Calculated properties

Formula  Symmetry  Case  Method  Remark  Result  expt.
PbSbNO2  #46  -  MACE-MPA-0+D3(BJ) (machine-learned potential)  -  softest optical mode frequency at q = 0 (negative if unstable) -75.12 cm-1  -
FePdCu2  #99  -  DFT-PBEsol  -  softest optical mode frequency at q = 0 (negative if unstable) 123.1 cm-1  -
alpha-B  R-3m  +0.75% uniaxial strain along [11-20]  DFT-PBEsol  -  softest optical mode frequency at q = 0 (negative if unstable) 488.7 cm-1; average high-frequency dielectric constant 9.506; static refractive index n(0) averaged over directions 3.083  unstrained B (beta-rhombohedral, R-3m): electronic permittivity = 8.4 (polycrystal, short-wavelength side of the 21 um absorption band); unstrained B (phase not stated): refractive index = 3.4
ordered Si0.5Sn0.5  #186  +2% biaxial strain parallel to (0001), zero out-of-plane strain  GFN1-xTB (tight binding)  -  softest optical mode frequency at q = 0 (negative if unstable) 23.38 cm-1  -
RbCsMgBrCl3  I4mm  -  DFT-PBEsol  -  softest optical mode frequency at q = 0 (negative if unstable) 46.83 cm-1  -
Li2GaBO4  #82  -  DFT-PBEsol  -  softest optical mode frequency at q = 0 (negative if unstable) 251.3 cm-1; average high-frequency dielectric constant 3.187; static refractive index n(0) averaged over directions 1.785; ne − no 0.049  -
CrFeCoSn  #216  -  DFT-PBEsol  -  softest optical mode frequency at q = 0 (negative if unstable) 209.2 cm-1  -
PdSn2  #225  uniaxial strain ∥ [001]: +3%  DFT-HSE06  doubtful: the k-mesh, or the interpolation on it, may be too coarse  softest optical mode frequency at q = 0 (negative if unstable) 114.8 cm-1  -
GaAl3N3Bi  #156  -  DFT (LDA)  -  softest optical mode frequency at q = 0 (negative if unstable) 28.29 cm-1  -
RbGaH4  #216  cell parameters taken from CsGaH4  GAM  -  softest optical mode frequency at q = 0 (negative if unstable) -209.6 cm-1; average high-frequency dielectric constant 2.358; static refractive index n(0) averaged over directions 1.536; ne − no 0.000  -
hexagonal hafnium diboride  -  uniaxial strain ∥ [1-100]: +2%  rVV10  -  softest optical mode frequency at q = 0 (negative if unstable) 420.3 cm-1  -
Ba2SH2  #164  under an applied pressure of 1.5 GPa  DFT-r2SCAN  -  softest optical mode frequency at q = 0 (negative if unstable) 74.85 cm-1; average high-frequency dielectric constant 3.949; static refractive index n(0) averaged over directions 1.987; ne − no 0.007  -
SbGa3P4  #156  -  PET-OMat-S (machine-learned potential)  -  softest optical mode frequency at q = 0 (negative if unstable) 36.43 cm-1  -
NbMo5Pt2  #115  -  DFT-PBEsol  -  softest optical mode frequency at q = 0 (negative if unstable) 73.62 cm-1  -
CdGa2PbAs4  #121  -  PET-OMat-S+D3(BJ) (machine-learned potential)  -  softest optical mode frequency at q = 0 (negative if unstable) 39.39 cm-1  -
Fr2CuAgTiS4  C222  -  DFT-PBEsol  -  softest optical mode frequency at q = 0 (negative if unstable) 23.24 cm-1; average high-frequency dielectric constant 5.626; static refractive index n(0) averaged over directions 2.372  -